DFT results

## caesium hexafluorozirconate [P6$_{3}$mc, No. 186]
r2SCAN results
volume of the unit cell (18 atoms): 370.3 Å³

## DyMgPb [I4/mmm, No. 139]
r2SCAN results
volume of the unit cell: 313.1 Å³
number of formula units Z: 4

## LaRbSi$_{4}$ [C222$_{1}$, No. 20]
PET-OMat-S (machine-learned potential) results
volume of the unit cell: 573.1 Å³
number of atoms in the cell: 24

## AuIn2 [I4/mcm]
r²SCAN+SOC results
volume of the unit cell (Z = 4): 264.6 Å³
volume per atom: 22.05 Å³

## copper(II) metasilicate [R$\bar{3}$, No. 148]
r2SCAN results
volume of the unit cell (hexagonal axes, 30 atoms): 266.1 Å³

## B2 CoFe [Pm-3m]
LDA results
volume of the unit cell (Z = 1): 21.11 Å³

## FeMnNi$_{4}$Si$_{2}$ [P4/mmm, No. 123]
MACE-MPA-0 (machine-learned potential) results
volume of the unit cell (Z = 1): 89.58 Å³
volume per atom: 11.20 Å³

## Ba2TiPbO6 [P4/mmm]
PBEsol results
volume of the unit cell (Z = 1): 142.0 Å³

## F$_{2}$HKZn [P4/mmm, No. 123]
r2SCAN results
volume of the unit cell (5 atoms): 62.45 Å³

## L12 PdCu3 [Pm-3m]
PBEsol results
volume of the unit cell (4 atoms): 48.78 Å³

## Al$_{4}$Cu$_{2}$NiPt [Imma, No. 74]
MACE-MPA-0 (machine-learned potential) results
volume of the unit cell (Z = 4): 422.6 Å³
volume per atom: 13.21 Å³

## anti-ReO3 cuprous nitride
AM05 results
volume of the unit cell: 53.66 Å³
number of formula units Z: 1

## gallium(III) phosphide
PET-OMAD-S (machine-learned potential) results
volume of the unit cell (Z = 4): 160.8 Å³
volume per atom: 20.10 Å³

## SSe$_{2}$Tl$_{3}$ [Immm, No. 71]
r²SCAN+rVV10 results
volume of the unit cell: 310.1 Å³
number of atoms in the cell: 12
volume per atom: 25.84 Å³

## vanadium digermanide [I4/mmm, No. 139]
PBEsol results
volume of the unit cell: 85.63 Å³
number of atoms in the cell: 6

## MgSiO3 [R3c]
TPSS results
volume of the unit cell (hexagonal axes, 30 atoms): 254.7 Å³